## Zn2SnSiAs4 (I-4), electrons
r2SCAN + spin-orbit coupling results
Seebeck coefficient at 900 K (doping 1e+18 per cm³): -488 μV/K
Seebeck coefficient at 900 K (doping 1e+19 per cm³): -317 μV/K
Seebeck coefficient at 900 K (doping 1e+20 per cm³): -189 μV/K